Computed values

With r2SCAN+rVV10 with HSE06 band edges, we obtain for cubic NaI (110) on TiO2 (110) (P42/mnm), fit 2 a band offset VBM(NaI) − VBM(TiO2) of 1.22 eV and a band offset CBM(NaI) − CBM(TiO2) of 2.31 eV.